{"formula": "monoclinic BaO₈V₃", "sg": "P2₁/m", "xc": "Boltzmann equation in r²SCAN+U", "share of the lattice thermal conductivity that is tunnelling between modes at 300 K by the Boltzmann equation in r2SCAN+U [%]": 46.41, "mean width of the phonons, as a share of their frequency, at 300 K by the Boltzmann equation in r2SCAN+U [%]": 7.37}